First-principles data

AlGaInP3 (space group P3m1) was studied in GGA-PBE, where its cell volume V equals 273.0 Å³ and its number of formula units Z equals 2. Within PET-OMat-S (machine-learned potential), CoNiAs2 (space group P-3m1) is found to have a volume of the conventional unit cell of 56.19 Å³ and a number of atoms in the cell of 4. Within r2SCAN+D3(BJ), copper(I) dicyanamide (space group Cmcm) is found to have a conventional cell volume (Z = 4) of 304.8 Å³. PbCdGeS4 (space group I-4) was studied in r2SCAN+rVV10, where its unit cell volume equals 332.2 Å³ and its number of formula units Z equals 2. NiZrHf (space group Ima2) was studied in r²SCAN, where its unit-cell volume equals 216.2 Å³ and its number of atoms in the cell equals 12. CoScTe (space group F-43m) was studied in PET-OMat-S (machine-learned potential), where its unit cell volume (12 atoms) equals 222.5 Å³. Pd5Cu5Au2 (space group C2/m) was studied in r²SCAN, where its unit-cell volume equals 336.5 Å³ and its number of atoms in the cell equals 24. Within GAM, Al7As4Sb3 (space group R3m) is found to have a unit-cell volume (hexagonal axes) of 1129 Å³ and a number of formula units Z of 3.